Simulation summary

SrPd2Sb2 (P4/nmm), (101) surface
functional: r²SCAN
work function Φ: 3.27 eV

V3CrMn (Cmcm), (001) surface, 4.0 Å film
functional: LDA
work function Φ: 4.52 eV